Simulation summary

* Cd5HgS5Se (space group Cm): r²SCAN Hg-site bond length averaged over the 4 nearest neighbours 2.591 Å